First-principles data

| Compound | Symmetry | Functional | Result |
|---|---|---|---|
| BeHgGe2As4 | I-4 | r2SCAN | cell volume 359.0 Å³; number of formula units Z 2 |
| La$_2$Cu$_3$Ga$_6$ | P-62m | PBEsol | cell volume (Z = 1) 203.4 Å³ |
| LiCl (lithium chloride) | Pm-3m | PET-OMAD-S+D3(BJ) (machine-learned potential) | cell volume 32.04 Å³; number of atoms in the cell 2 |
| K2SnBi2 | Ibam | r2SCAN+rVV10 | cell volume 827.6 Å³; number of formula units Z 4 |